Calculated properties

Au<sub>4</sub>RhMg<sub>5</sub> in P4/mmm by r2SCAN (remark: metallic, and in good metals electrons carry most of the heat) => Pugh's ductility index (B/G) 2.60, longitudinal wave speed c<sub>L</sub> 3.87 km/s, sound velocity v<sub>T</sub> (shear mode) 1.95 km/s, average sound speed v<sub>avg</sub> 2.19 km/s, θ<sub>D</sub> 254 K, minimum lattice thermal conductivity κ<sub>min</sub> 0.66 W/(m·K)
Ca3Ge4 in P63/m by r2SCAN => m<sub>h</sub>* (ab plane) 1.2 m₀, hole effective mass along the c axis 1.6 m₀